At the perturbation theory (r²SCAN) level, ordered AgGaTe0.5S1.5 in C2, monoclinic shows an electronic permittivity, as AMSET was given it of 7.1.
According to perturbation theory (r²SCAN), ordered Cd0.75Zn0.25Se in P-43m, cubic has an electronic permittivity, as AMSET was given it of 6.5.